First-principles data

- CuPt3 (I4/mmm): r2SCAN meta-GGA (remark: without LO-TO splitting) highest zone-center phonon frequency 200 cm-1
- GaAlP2 (P-4m2), Si on Al's site, in the growth that favours it most: r2SCAN with HSE06 band edges formation energy with Fermi level in mid gap 0.01 eV
- C18H11ClN3O4Re (P-1): r2SCAN+rVV10 mean Bader charge (Re) 1.52 e, mean Bader charge (C) 0.35 e, mean Bader charge (O) -1.20 e, mean Bader charge (N) -1.31 e, mean Bader charge (H) 0.14 e, mean Bader charge (Cl) -0.67 e
- tetragonal CuAlSe2(101)/cubic NaBr(110): r2SCAN+rVV10 work of separation 0.498 J/m², shortest distance across 2.48 Å, interface dipole 2.00 eV
- Cu3RhCa4 (Pmm2): r2SCAN meta-GGA electrons per atom (filled shells, Rh 4d) 9.0, band centre from the Fermi level (filled shells, Rh 4d) -1.71 eV, electrons per atom (filled shells, Cu 3d) 9.9, band centre from the Fermi level (filled shells, Cu 3d) -3.00 eV
- 6H-perovskite Ru2CeBa3O9: r2SCAN shifted to the HSE06 gap refractive index at long wavelengths 2.61, electronic permittivity 6.81, refractive index at 589 nm 2.35, birefringence at long wavelengths 0.382, birefringence at 589 nm 0.694, onset of direct absorption at 1 per μm 1.58 eV
- MoNbSi4 (P2): r2SCAN meta-GGA (remark: metallic, and in good metals electrons carry most of the heat) bulk over shear modulus 1.26, longitudinal sound speed 8.30 km/s, transverse sound speed 5.15 km/s, mean sound speed 5.67 km/s, Debye temperature 702 K, minimum lattice thermal conductivity 1.8 W/(m K)
- Gd3As2Te (C2/m): r2SCAN meta-GGA density 7.69 g/cm³, energy above competing phases 12 meV/atom, cohesive energy 5.08 eV/atom, states at Fermi level 0.31 per eV per atom
- BaSr2TiO5 (Immm): r2SCAN with spin–orbit coupling valence spin splitting 0.00 meV, valence spin splitting coefficient α 0.00 eV Å, conduction spin splitting 0.00 meV, conduction spin splitting coefficient α 0.00 eV Å
- Ga4Pt2Ba (Immm): r2SCAN meta-GGA interband ε2 (3 eV) 9.9, interband ε2 (5 eV) 7.5
- MnNi2Te3 (P2_1/m): r2SCAN+rVV10 barrier to sliding 4.97 meV/Å², barrier to sliding, at the harder gap if there are two 4.97 meV/Å²
- NdSBr (P2_1/c), 300 K: r2SCAN+rVV10 median free path (heat carriers) 11 nm, median speed (heat carriers) 1.7 km/s, median lifetime (heat carriers) 7.0 ps
- Bi6Au11ReSb12Te6 (P-3): r2SCAN meta-GGA net magnetic moment 0.00 μB/atom
- HfScC2 (P6_3/mmc): DFT-LDA formation energy -0.63 eV/atom
- Sn2Cu (Pnma): r2SCAN meta-GGA volume 21.4 Å³/atom
- ZnCeN2 (R-3m): r2SCAN meta-GGA energy above hull 62 meV/atom, cohesive energy 4.69 eV/atom, density 5.71 g/cm³
- NiNbSi metallic glass (atomic ratio Ni:Nb:Si = 52:19:29): r2SCAN meta-GGA (remark: a learned potential made the glass; this method failed its lab check) total thermal conductivity (600 K) 8.59 W/(m K)
- SrBa2B18 (P4/mmm): r2SCAN meta-GGA bulk over shear modulus 1.14, longitudinal sound speed 9.00 km/s, transverse sound speed 5.72 km/s, mean sound speed 6.29 km/s, Debye temperature 844 K, minimum lattice thermal conductivity 2.3 W/(m K)
- Cu7W6 (R-3m), uniaxial [1-100] strain of +2%: r2SCAN meta-GGA mean transverse strain -0.716 %
- NbScBa2S6 (R-3m): HSE06 hybrid DFT calculated least direct gap 0.61 eV, calculated band gap with spin-orbit coupling 0.61 eV, calculated least direct gap with spin-orbit coupling 0.61 eV
- SrCa2Zn (P4/mmm): PET-OMat-S (machine-learned potential) lowest optical phonon at the zone centre (negative if imaginary) 47.07 cm⁻¹
- Cr2V6Ti (C2/m): r2SCAN with spin–orbit coupling magnetic anisotropy constant 0.022 MJ/m³, spin magnetisation 0.19 T
- orthorhombic MoO3(100) deposited on trigonal La2O2Se(0001): r2SCAN+rVV10 with HSE06 band edges valence offset (film less substrate) -3.33 eV, conduction offset (film less substrate) -3.39 eV
- Y2Si2O7 (yttrium pyrosilicate) (P2_1/m), hole transport: HSE06 with spin–orbit coupling highest power factor over relaxation time (300 K) 7.3 ×10¹⁰ W/(m K² s), highest power factor over relaxation time (600 K) 12 ×10¹⁰ W/(m K² s), highest power factor over relaxation time (900 K) 14 ×10¹⁰ W/(m K² s)